First-principles data

1. FeCoNi3 [Cmcm, #63]: r2SCAN meta-GGA unit cell volume (20 atoms) 216.4 Å³